DFT results

## InCa2N in No. 63, inner-shell 3d electrons of In atoms, reference: indium, in space group 139
r2SCAN results
binding energy EB (EF = 0): 443.39 eV
ΔBE: -0.51 eV
ΔBE (initial-state contribution): -0.39 eV
relaxation contribution to the binding energy shift: -0.13 eV

## BaNi2P2 in I4/mmm, P 2p core level, reference: CoP, in space group 62
r2SCAN results
binding energy EB (EF = 0): 128.26 eV
ΔBE: -1.24 eV
ΔBE (initial-state contribution): -1.17 eV
relaxation contribution to the binding energy shift: -0.07 eV